Task: estimate the r2SCAN meta-GGA result for Cl substituting for S in AgSO4 (P-1) (1 in 6).
Answer: density of states within about 0.4 eV of the Fermi energy 0.319 states/eV per atom

Task: estimate the GGA-PBEsol result for Ca4Au2S (P21/m).
Answer: density of states within about 0.4 eV of the Fermi energy 0.555 states/eV per atom

Q: What does GGA-PBEsol give for tetragonal AgCdNaO4Pb (I-4, No. 82)?
A: The density of states within about 0.4 eV of the Fermi energy is 0.519 states/eV per atom, the modulus of rigidity (Hill average) is 6.56 GPa, the Young's modulus E in the Hill approximation is 19.11 GPa, the frequency of the highest optical mode at Γ in the computed cell is 512.9 cm⁻¹, the mixing enthalpy with respect to I-42m Ag2CdPbO4 and I-42m Na2CdPbO4 is -2.522 meV per atom and the isotropic Poisson ratio (VRH) is 0.456.

Task: estimate the HSE06 hybrid DFT result for a H dopant on an O site in cubic OSc3Sn (Pm-3m, No. 221) (1 in 8).
Answer: density of states within about 0.4 eV of the Fermi energy 0.668 states/eV per atom

Q: What does r2SCAN meta-GGA give for a Si dopant on a B site (next to 3 As and 1 P) in trigonal AsB3In3P5 (P3m1, No. 156) (1 in 9)?
A: The density of states within about 0.4 eV of the Fermi energy is 0.093 states/eV per atom.

Task: estimate the DFT-LDA result for hexagonal AlC2TiW2 (P63/mmc, No. 194).
Answer: density of states within about 0.4 eV of the Fermi energy 0.407 states/eV per atom

Q: What does GGA-PBEsol give for monoclinic As4HfNi3PdTi2 (Pm, No. 6)?
A: The density of states within about 0.4 eV of the Fermi energy is 0.401 states/eV per atom, the modulus of rigidity (Hill average) is 68.09 GPa, the Young's modulus E in the Hill approximation is 177.8 GPa, the isotropic Poisson ratio (VRH) is 0.306, the vL (polycrystal) is 5.351 km s⁻¹ and the transverse sound velocity vt of the polycrystalline aggregate is 2.831 km s⁻¹.

Q: What does SOGGA give for orthorhombic Hf2O8TiV (Pmmm, No. 47) (remark: doubtful)?
A: The density of states within about 0.4 eV of the Fermi energy is 0.293 states/eV per atom.